DFT results

Im-3m Nb(110) on P4mm PbTiO3(100) was studied in r2SCAN+rVV10 with HSE06 band edges (remark: this method failed a lab check: a barrier's change between two metals on one substrate), where its n-type Schottky barrier equals 0.235 eV and its p-type Schottky barrier equals 2.62 eV.
the Hf2Cu/β-Ga2O3(100) interface was studied in r2SCAN with HSE06 band edges (remark: this method failed its lab check), where its n-type Schottky barrier equals -0.06 eV and its p-type Schottky barrier equals 4.25 eV.